Calculated properties

* Ba2RhGa7 in P-4m2: DFT-r2SCAN real part of the dielectric constant at a wavelength of 633 nm -9.2, imaginary permittivity ε″ at 633 nm 24
* rhombohedral BaLaTe2 in R-3m, +1% biaxial strain in the (0001) plane: DFT-r2SCAN lowest ω_opt(Γ) (< 0 if imaginary) 82.45 cm-1
* monoclinic K3BAs2 in C2/c: r2SCAN + SOC ratio of electrical conductivity to relaxation time at 900 K without doping 0.00012 ×10¹⁸ per Ω m s
* TiNb2O7 in Cm: DFT-r2SCAN DOS effective mass md* of the conduction band 1.1 m₀, CB effective density of states at 300 K 2.8e+19 per cm³, CB1–CB2 separation 0.22 eV, effective hole mass 14 m₀, DOS effective mass m*_DOS (holes) 10 m₀, valence-band effective DOS at 300 K 8.2e+20 per cm³
* trigonal LaScAl2O6 in P-3m1, +1% uniaxial strain along [11-20]: G0W0+BSE (remark: doubtful) exciton binding energy (lowest direct state) 0.630 eV, lowest bright exciton energy 5.036 eV
* tetragonal MgAl2Te4 in I-4: r2SCAN+rVV10 heat of formation -0.69 eV atom⁻¹
* TiTaCo in Fddd: DFT-r2SCAN on-site magnetic moment m_Ti 0.34 μB, on-site magnetic moment m_Ta -0.08 μB, on-site magnetic moment m_Co -0.07 μB
* monoclinic La2RhGe in P21/m: DFT-r2SCAN heat of formation -0.84 eV atom⁻¹
* NiRh2Te4 in C2/m: DFT-r2SCAN Fermi-level density of states 0.31 per eV per atom
* gallium nitride, Ni_Ga center: r2SCAN, against HSE06's band edges acceptor level above the VBM 2.11 eV, deepest defect level measured from the nearest band edge 1.08 eV
* monoclinic Li3PmHo2Te6 in C2/m: DFT-HSE06 (remark: 4f levels left out) calculated band gap 1.48 eV
* tetragonal BaLa2PtO5 in P4/mbm: DFT-r2SCAN energy separation ΔE to the next valence band 0.03 eV